formula & space group & case & theory & remark & result \\
\hline
K$_{2}$NaCeF$_{8}$ & No. 119 & - & r2SCAN & - & Curie temperature (Tc) 49 K; mean-field estimate of the ordering temperature 131 K; paramagnetic Curie–Weiss temperature 131 K; spin-wave bandwidth 1180 meV \\
PrThCo4 & Pmmm & (012) surface & r2SCAN & - & E$_{surf}$ 1.4 J/m^2 \\
Au2ZrTe3 & C2/m & - & r2SCAN+rVV10 & - & rigidity modulus 20.3 GPa; modulus of elasticity in tension 53.4 GPa; Poisson coefficient 0.31; density ρ 8.87 g/cm³; B 45.6 GPa; universal anisotropy index A^U 0.84 \\
Sc2Ta3C4 & C2/m & - & r2SCAN & metallic, and in good metals electrons carry most of the heat & B/G 1.43; speed of sound (longitudinal) 6.49 km/s; transverse elastic wave velocity v$_{t}$ 3.90 km/s; mean sound velocity v$_{m}$ 4.32 km/s; Debye temperature T$_{D}$ 550 K; κ$_{min}$ 1.5 W/(m K) \\
(N$_{2}$H$_{6}$)(HPO$_{3}$F)$_{2}$ & No. 15 & - & r2SCAN+rVV10 shifted to the HSE06 gap & - & index of refraction for 589 nm light polarized perpendicular to the bc-plane 1.46; n (E ∥ c, λ = 589 nm) 1.52; b-axis refractive index at 589 nm 1.53 \\
tin monoxide & No. 31 & $\mathrm{V_{O}}$ defect & r2SCAN+rVV10 with HSE06 band edges & further charges may be stable & charge-state transition level (2+/1+) referenced to the VBM 0.55 eV; charge-state transition level (2+/1+) under the CBM 1.53 eV; charge-state transition level (1+/0) referenced to the VBM 0.73 eV; charge-state transition level (1+/0) under the CBM 1.35 eV \\
cubic indium nitride & - & $\mathrm{In_{i}}$ defect & HSE06 & further charges may be stable & charge-state transition level (3+/2+) referenced to the VBM 0.42 eV; charge-state transition level (3+/2+) under the CBM 0.05 eV; charge-state transition level (2+/1+) referenced to the VBM 0.45 eV; charge-state transition level (2+/1+) under the CBM 0.02 eV; charge-state transition level (1+/0) referenced to the VBM 0.47 eV; charge-state transition level (1+/0) under the CBM 0.00 eV \\
Sc$_{5}$Ni$_{9}$Si$_{7}$ & No. 174 & - & r2SCAN & - & average volume per atom 14 Å^3/atom \\